compound  space group  theory  remark  result
CePt₃Be₆  P6₃/m  DFT (PBE)  -  cell volume V 253.0 Å³; number of atoms in the cell 20; volume per atom 12.65 Å³
CaPt₃P  P4mm  hybrid DFT (HSE06)  -  cell volume V (5 atoms) 87.06 Å³
zinc-blende BeSe  F-43m  rSCAN  -  cell volume V 137.2 Å³; number of atoms in the cell 8; volume per atom 17.15 Å³
YNbO₄ (yttrium orthoniobate)  C2/m  hybrid DFT (HSE06)  -  cell volume V 363.0 Å³; number of atoms in the cell 24
Hf₂CoRh  P4/mmm  DFT (LDA)  -  cell volume V (4 atoms) 62.19 Å³
ScMnInBi3  P3m1  r²SCAN+rVV10  -  cell volume V (36 atoms) 974.9 Å³
Rb3TlRe4Te10  R3  r²SCAN+rVV10  -  cell volume V (hexagonal axes) 5777 Å³; number of formula units Z 9
SrEuAg₂Sb₂  P3̄m1  r²SCAN+rVV10  -  cell volume V 163.6 Å³; number of atoms in the cell 6
GeSSe  P2/m  optB88-vdW  -  cell volume V (Z = 2) 132.8 Å³; volume per atom 22.14 Å³
NbAg  P6̄m2  SevenNet-0 (machine-learned potential)  -  cell volume V (Z = 1) 35.95 Å³
Ho₃ScN₄  Pm3̄m  DFT (PBEsol)  not the ground state  cell volume V (8 atoms) 105.7 Å³
Ni6SiAs  P4/mmm  DFT (r2SCAN)  -  cell volume V 86.30 Å³; number of formula units Z 1
wurtzite zinc monosulfide  -  revPBE  -  cell volume V (4 atoms) 82.72 Å³
Cu₃AsCl₃  Pm  GAM  -  cell volume V (7 atoms) 166.2 Å³
Sr₂Fe₂Bi₂N  C2/m  DFT (LDA)  not the ground state; doubtful  cell volume V (14 atoms) 292.7 Å³; volume per atom 20.91 Å³
SnSi₂Ge₃  Cmc2₁  PET-MAD-S 1.6 (machine-learned potential)  -  cell volume V (Z = 4) 564.6 Å³